As1 La2 Ni1 in Cmcm by r2SCAN+rVV10 => formation energy -0.96 eV/atom
YCoRh2C in P4/mmm by r2SCAN => formation energy -0.34 eV/atom
Rb2NpO3 in Cmc21 by r2SCAN => formation energy -2.50 eV/atom
Lu1 Ni1 Zn1 in P-62m by AM05 (remark: doubtful: it includes the strain energy of another functional's geometry) => formation energy -0.29 eV/atom
Ge1 N3 Ta1 in P21/m by r2SCAN => formation energy -0.70 eV/atom
Ba1 Nd2 S4 in Pnma by r2SCAN+rVV10 => formation energy -2.45 eV/atom
Mn3 Na2 O7 in P-1 by r2SCAN+U => formation energy -1.95 eV/atom
Se4 Sn1 Sr1 Zn1 in Ama2 by r2SCAN+rVV10 => formation energy -1.10 eV/atom
LaScS2 in R3m by r2SCAN => formation energy -2.22 eV/atom
C24H22N4O8S2 in P-1 by r2SCAN+rVV10 => formation energy -0.27 eV/atom
Ni3 Pt1 Sb4 Ti3 in Cm by BEEF-vdW (remark: doubtful: it includes the strain energy of another functional's geometry) => formation energy -0.54 eV/atom
Cr4 Mo2 V3 in P-3m1 by LDA (remark: doubtful: it includes the strain energy of another functional's geometry) => formation energy -0.04 eV/atom
Co1 Ir3 Sb4 Se4 in R3 by r2SCAN+rVV10 => formation energy -0.48 eV/atom
NdCd12 in I4/mmm by r2SCAN => formation energy -0.15 eV/atom
B10 C1 Si3 in Cm by r2SCAN => formation energy 0.03 eV/atom
Ag2 Ba1 Sn2 in I4/mmm by r2SCAN => formation energy -0.43 eV/atom
Fr2 S2 Se1 in Cmc21 by PBEsol => formation energy -0.80 eV/atom
Br6 K1 Na1 Tc1 in P-31c by r2SCAN+rVV10 => formation energy -1.15 eV/atom
Y2PbO in I-42d by r2SCAN => formation energy -1.82 eV/atom
Bi4 Pd3 Rh1 Sr2 in P-4m2 by r2SCAN+rVV10 => formation energy -0.58 eV/atom
P3 S2 Te1 Y6 in C2/m by r2SCAN => formation energy -2.00 eV/atom
Ti2GeO5 in P4/nmm by r2SCAN+U => formation energy -2.64 eV/atom
As3 Bi1 Ga4 in P-43m by r2SCAN+rVV10 => formation energy -0.27 eV/atom
CoTa9O24 in P1 by r2SCAN+rVV10 => formation energy -2.97 eV/atom
Ag4 Co1 Ni3 in R3m by N12 (remark: doubtful: it includes the strain energy of another functional's geometry) => formation energy 0.27 eV/atom
Al2 C1 Lu6 O1 in P4/mmm, 2 + 2 superlattice by r2SCAN => formation energy -1.02 eV/atom
Ga3 S4 in P-1 by r2SCAN+rVV10 => formation energy -0.77 eV/atom
CdSn(As1−xPx)2 (x = 0.75) in I-42d, randomly substituted solid solution by r2SCAN+rVV10 => formation energy -0.17 eV/atom
AgHg2AlTe4 in I-42m by OFR2 => formation energy -0.27 eV/atom
Co1 Hf1 Mn1 Si2 in I-4m2 by RPA@PBEsol (remark: doubtful: it includes the strain energy of another functional's geometry) => formation energy -0.49 eV/atom
ordered Zn0.5Hg0.5Se in P3m1 by SevenNet-l3i5+D3(BJ) (machine-learned potential) => formation energy -0.38 eV/atom
Nb1 O8 Ti3 in Cmc21 by r2SCAN+U => formation energy -3.10 eV/atom